Within r2SCAN+rVV10, BP (Fmm2) is found to have a unit cell volume (Z = 4) of 134.2 Å³.
rhombohedral Nb₃Ti₅B₈C₄ (R3̄m) was studied in r²SCAN, where its unit cell volume (hexagonal axes) equals 571.2 Å³ and its number of formula units Z equals 3.
Al5PAs4 (I-4m2) was studied in PET-MAD-S 1.6 (machine-learned potential), where its unit cell volume equals 448.6 Å³ and its number of atoms in the cell equals 20.
Within rVV10, ε-MoO₃ is found to have a unit cell volume (Z = 2) of 103.3 Å³ and a volume per atom of 12.91 Å³.
monoclinic SnPb₃Se₄ (C2/m) was studied in r²SCAN, where its cell volume (16 atoms) equals 463.0 Å³.
Within r²SCAN, monoclinic In₂AuBa₃ (C2/c) is found to have a unit cell volume of 931.4 Å³ and a number of formula units Z of 4.
orthorhombic SrTlBr₃ (Cmcm) was studied in r2SCAN+rVV10, where its unit cell volume (Z = 4) equals 691.8 Å³.
rhombohedral B₂AsSb (R3m) was studied in MACE-MPA-0 (machine-learned potential), where its volume of the conventional unit cell (hexagonal axes) equals 194.4 Å³ and its number of formula units Z equals 3.
Within GGA-PBEsol, tetragonal Cu₂NiMn (I4̄m2) is found to have a volume of the unit cell (8 atoms) of 91.23 Å³ and a volume per atom of 11.40 Å³.
orthorhombic TiHf₃O₈ (Pmmm) was studied in PET-OMAD-S (machine-learned potential), where its unit cell volume equals 122.9 Å³ and its number of formula units Z equals 1.
BaIn3NbMo11S12 (Pm) was studied in r2SCAN+rVV10, where its volume of the unit cell equals 568.4 Å³ and its number of formula units Z equals 1.
Pt4Pd4MgCd (C2/m) was studied in PET-OMat-S (machine-learned potential), where its volume of the conventional unit cell equals 318.2 Å³, its number of formula units Z equals 2 and its volume per atom equals 15.91 Å³.
Within PET-OMAD-S (machine-learned potential), orthorhombic SnAg₂S₂Se (Cmc2₁) is found to have a volume of the unit cell (Z = 4) of 592.0 Å³ and a volume per atom of 24.67 Å³.
Cu2AsSe2S (Cmc21) was studied in r²SCAN, where its conventional cell volume equals 528.7 Å³ and its number of atoms in the cell equals 24.
monoclinic NbTaY₂O₈ (P2) was studied in MACE-MPA-0+D3(BJ) (machine-learned potential), where its unit cell volume equals 149.4 Å³ and its number of formula units Z equals 1.
Hf2MoNbN4 (I-4m2) was studied in GGA-PBE, where its unit-cell volume (16 atoms) equals 178.3 Å³.